{"compound": "Bi₈Au₄PdNi₃", "space_group": "No. 164", "method": "r²SCAN", "unit cell volume (16 atoms) [Å³]": 367.4, "volume per atom [Å³]": 22.96}
{"compound": "zinc-blende GaN", "space_group": "F-43m", "method": "LDA", "unit cell volume [Å³]": 88.75, "number of atoms in the cell": 8, "volume per atom [Å³]": 11.09}
{"compound": "NbAsSe₅", "space_group": "No. 11", "method": "rVV10", "unit cell volume (Z = 2) [Å³]": 332.8}
{"compound": "NiTiGe₂", "space_group": "No. 129", "method": "r²SCAN", "unit cell volume [Å³]": 115.9, "number of atoms in the cell": 8, "volume per atom [Å³]": 14.49}
{"compound": "Ga₂AlCu₂Sc", "space_group": "No. 66", "method": "HSE06", "unit cell volume [Å³]": 375.2, "number of atoms in the cell": 24}
{"compound": "CaFe3O6", "space_group": "C2/m", "method": "r2SCAN+U", "unit cell volume (20 atoms) [Å³]": 254.4, "volume per atom [Å³]": 12.72}
{"compound": "IrCa₂Sr", "space_group": "No. 63", "method": "LDA", "unit cell volume [Å³]": 446.1, "number of formula units Z": 4}
{"compound": "ZnMg₃SeS₂Te", "space_group": "No. 25", "method": "HSE06", "unit cell volume [Å³]": 201.1, "number of formula units Z": 1}